DFT results

Within r²SCAN+rVV10, ZnAgCsCl4 (space group P2_1/m) is found to have a hole mass along the b-axis of 0.98 m_0.

PaICl6 (space group P-1) was studied in r²SCAN+rVV10, where its effective mass of holes at 10° to the b-axis equals 2.8 m_0, its hole effective mass along a direction 10° from [1−11] equals 5.1 m_0 and its hole effective mass along a direction 16° from [10−1] equals 14 m_0.

Within r²SCAN+rVV10, ReSe2Cl12 (space group Fdd2) is found to have a hole mass along the b-axis of 38 m_0 and a hole effective mass along the a axis of 48 m_0.

Within r2SCAN meta-GGA, Cu2SrSiS4 (space group I222) is found to have a hole mass along the b-axis of 0.39 m_0, an effective mass of holes in the c direction of 0.59 m_0 and a hole effective mass along the a axis of 0.66 m_0.

C10H6Br2 (space group Pnma) was studied in r²SCAN+rVV10, where its hole mass along the b-axis equals 4.7 m_0, its hole effective mass along the a axis equals 4.9 m_0 and its effective mass of holes in the c direction equals 7.9 m_0.

C8H10O8 (space group P2_1/c) was studied in r²SCAN+rVV10, where its effective mass of holes in the c direction equals 4.3 m_0.

Within r²SCAN+rVV10, BiK3P2S8 (space group P2_12_12_1) is found to have a hole effective mass along the a axis of 0.50 m_0 and a hole mass along the b-axis of 6.7 m_0.

Within r²SCAN+rVV10, K2AsP2 (space group Fmmm) is found to have a hole mass along the b-axis of 0.46 m_0, a hole effective mass along the a axis of 0.62 m_0 and an effective mass of holes in the c direction of 2.2 m_0.

Within r²SCAN+U, TiAmSiO5 (space group Cc) is found to have a hole mass along the b-axis of 7.7 m_0 and a hole effective mass along the a axis of 10 m_0.

Within r2SCAN meta-GGA, MoSr2Na2O6 (space group C2/m) is found to have a hole mass along the b-axis of 6.1 m_0, a hole effective mass mh* at 2° from the (100) normal of 6.5 m_0 and a valence-band hole effective mass at an angle of 2° to c of 24 m_0.

RbLiPtCl6 (space group P312) was studied in r²SCAN+rVV10, where its hole eff. mass (ab plane) equals 8.7 m_0 and its effective mass of holes in the c direction equals 7.5 m_0.

Within r2SCAN meta-GGA, Ba2AuScO6 (space group R-3m) is found to have a hole eff. mass (ab plane) of 3.0 m_0 and an effective mass of holes in the c direction of 2.9 m_0.